{"formula": "CoCsHO10P3", "sg": "C2", "xc": "r2SCAN+U", "field gradient Vzz (Cs) [×10²¹ V/m²]": 7.82, "field gradient's asymmetry (Cs)": 0.41, "quadrupole coupling size (Cs) [MHz]": 0.649, "highest NQR line (Cs) [MHz]": 0.137, "field gradient Vzz (Co) [×10²¹ V/m²]": 19.7, "field gradient's asymmetry (Co)": 0.61}
{"formula": "Sn–Zn–O glass (22.2 at.% Sn, 16.7 at.% Zn and 61.1 at.% O)", "xc": "r2SCAN+rVV10", "remark": "a learned potential made the glass", "harmonic heat capacity (100 K) [J/(g K)]": 0.179, "harmonic heat capacity (150 K) [J/(g K)]": 0.262, "harmonic heat capacity (200 K) [J/(g K)]": 0.327, "harmonic heat capacity (250 K) [J/(g K)]": 0.374, "harmonic heat capacity (300 K) [J/(g K)]": 0.409, "harmonic heat capacity (400 K) [J/(g K)]": 0.453}
{"formula": "Sr2CdGe2OS6", "sg": "P-421m", "xc": "vdW-DF-cx", "formation energy [eV/atom]": -1.29}
{"formula": "La2MgS5Zn", "sg": "Cmc2_1", "case": "holes", "xc": "HSE06 + spin-orbit coupling", "highest power factor over relaxation time (300 K) [×10¹⁰ W/(m K² s)]": 6.9, "highest power factor over relaxation time (600 K) [×10¹⁰ W/(m K² s)]": 17}
{"formula": "Ba3O15Ta4Zr", "sg": "P4/mbm", "xc": "r2SCAN", "energy above hull [meV/atom]": 21, "cohesive energy [eV/atom]": 7.08, "density [g/cm³]": 7.54, "formation energy with spin-orbit coupling [eV/atom]": -3.331}
{"formula": "NaMg3Al6Si6O18(BO3)3(OH)4", "sg": "R3m", "xc": "r2SCAN", "bulk modulus [GPa]": 128}
{"formula": "AlCu2SiSr", "sg": "Imm2", "xc": "r2SCAN", "wavelength (dip in reflectance) [nm]": 630, "reflectance (dip in reflectance) [%]": 46}
{"formula": "(100)-oriented F2O3Sr2Ti surface", "sg": "P4/nmm", "case": "7.5 Å slab", "xc": "r2SCAN", "surface ionization energy [eV]": 5.89}
{"formula": "AgAu3Sb4Sr2", "sg": "P-4m2", "xc": "r2SCAN+rVV10", "interband ε2 (0.5 eV)": 33, "interband ε2 (0.75 eV)": 26, "interband ε2 (1 eV)": 12, "interband ε2 (1.25 eV)": 9.1, "interband ε2 (1.5 eV)": 9.0, "interband ε2 (2 eV)": 16}
{"formula": "CdMgTe4Zn2", "sg": "Amm2", "xc": "PET-MAD-S 1.6 (machine-learned potential)", "shear modulus (Hill average) [GPa]": 18.28, "Young's modulus (Hill average) [GPa]": 47.82, "Poisson's ratio (Hill average)": 0.308, "longitudinal speed of sound in a polycrystal [km/s]": 3.577, "transverse speed of sound in a polycrystal [km/s]": 1.884, "elastic Debye temperature [K]": 198.9}
{"formula": "OSeTh", "sg": "P4/nmm", "case": "niobium incorporated on the thorium sublattice (Nb_Th)", "xc": "HSE06", "transition level above valence band (+1/0) [eV]": 0.40, "transition level below conduction band (+1/0) [eV]": 1.21, "transition level above valence band (0/-1) [eV]": 1.14, "transition level below conduction band (0/-1) [eV]": 0.47}
{"formula": "LiSr2RuO6", "sg": "I4/m", "case": "(100) surface, 5.4 Å film", "xc": "LDA", "surface ionization energy [eV]": 5.86}
{"formula": "NaBS2", "sg": "R-3c", "case": "(0001) surface, ending in NaBS2 over NaBS2", "xc": "r2SCAN", "tensile surface stress averaged over directions [N/m]": -0.2}
{"formula": "VI2·2H2O", "sg": "P-1", "xc": "r2SCAN+U+rVV10", "mean Bader basin volume (V) [Å³]": 12.3, "mean Bader basin volume (O) [Å³]": 17.5, "mean Bader basin volume (H) [Å³]": 2.6, "mean Bader basin volume (I) [Å³]": 47.1}
{"formula": "B4O7V", "sg": "Cmcm", "case": "for T = 300 K", "xc": "r2SCAN+U", "lattice thermal conductivity (a) [W/(m K)]": 30, "lattice thermal conductivity (b) [W/(m K)]": 29, "lattice thermal conductivity (c) [W/(m K)]": 34}
{"formula": "Na3MnO4", "sg": "Pmn21", "case": "neutral Mn vacancy", "xc": "r2SCAN+U", "change of the net moment by a vacancy [μB]": -3}
{"formula": "P4/mmm SrNb4O6(001)/P6_3/mmc CaIn2P2(0001) interface, fit 2", "xc": "r2SCAN+rVV10", "remark": "this method failed a lab check: work of separation", "work of separation [J/m²]": 1.08}
{"formula": "Na6O36Ru5ScSr18", "sg": "P-3", "xc": "r2SCAN", "density [g/cm³]": 5.07, "energy above competing phases [meV/atom]": 18, "cohesive energy [eV/atom]": 5.14, "states at Fermi level [per eV per atom]": 0.39}
{"formula": "GaMnV6", "sg": "Amm2", "xc": "r2SCAN", "site moments (Mn) [μB]": -1.92}
{"formula": "C12H32Br2CoO10", "sg": "P-1", "xc": "r2SCAN+rVV10", "shear modulus [GPa]": 6.9, "Young's modulus [GPa]": 17.9, "Poisson ratio": 0.31, "density [g/cm³]": 1.82, "hydrostatic bulk modulus [GPa]": 14.9, "universal anisotropy index": 0.85}
{"formula": "Pm-3m PrCd(110)/Ia-3 Gd2O3(110) interface", "xc": "r2SCAN+rVV10", "remark": "this method failed a lab check: work of separation", "work of separation [J/m²]": 1.90}
{"formula": "Li3CmTe3", "sg": "R-3", "xc": "r2SCAN+rVV10", "sizes of spin moments (with spin-orbit coupling, Cm) [μB]": 6.67}
{"formula": "Ca7N2Pb3", "sg": "Cmmm", "xc": "r2SCAN", "density [g/cm³]": 5.25, "energy above competing phases [meV/atom]": -38, "cohesive energy [eV/atom]": 3.64, "states at Fermi level [per eV per atom]": 0.11}
{"formula": "Sc3AlO", "sg": "Pm-3m", "xc": "r2SCAN", "plasma energy [eV]": 3.7, "root mean square Fermi speed [×10⁶ m/s]": 0.37, "states of both spins at Fermi level [per eV per atom]": 0.64, "electron phonon coupling lambda": 0.41, "transport electron phonon coupling": 0.41, "phonon energy below which half of the transport coupling lies [meV]": 26}
{"formula": "MnMoTiV", "sg": "P4mm", "xc": "r2SCAN", "interband ε2 (0.5 eV)": 82, "interband ε2 (0.75 eV)": 51, "interband ε2 (1 eV)": 46, "interband ε2 (1.25 eV)": 39, "interband ε2 (1.5 eV)": 38, "interband ε2 (2 eV)": 26}
{"formula": "AlCuFe2", "sg": "I4/mmm", "xc": "r2SCAN + spin-orbit coupling", "orbital moments (spins along c, Cu) [μB]": 0.005, "orbital moments (spins along a, Cu) [μB]": 0.006}
{"formula": "GaNiTi", "sg": "P-62m", "case": "+1% biaxial strain parallel to (10-10)", "xc": "MACE-MPA-0 (machine-learned potential)", "lowest optical phonon at the zone centre (negative if imaginary) [cm⁻¹]": 113.6}
{"formula": "In2Pd", "sg": "I4/mcm", "case": "ε_biax = +1.6% in the (100) plane, all other strains zero", "xc": "r2SCAN", "lowest optical phonon at the zone centre (negative if imaginary) [cm⁻¹]": 69.45}
{"formula": "AsCaFRu", "sg": "P4/nmm", "xc": "r2SCAN", "mean Bader basin volume (Ca) [Å³]": 12.5, "mean Bader basin volume (Ru) [Å³]": 18.2, "mean Bader basin volume (As) [Å³]": 22.2, "mean Bader basin volume (F) [Å³]": 13.5}
{"formula": "K3O8Tl3Zr", "sg": "R-3m", "xc": "r2SCAN", "electron density of states mass [m_e]": 0.37, "effective density of conduction states at 300 K [per cm³]": 5.7e+18, "distance to the next conduction band [eV]": 1.81, "hole mass [m_e]": 2.1, "hole density of states mass [m_e]": 2.2, "effective density of valence states at 300 K [per cm³]": 8.3e+19}
{"formula": "Pb2EuAtF5", "sg": "P4/nmm", "xc": "HSE06", "theoretical least direct gap [eV]": 1.51}
{"formula": "Ga3NiZr4", "sg": "Pmm2", "xc": "r2SCAN", "bulk modulus [GPa]": 127}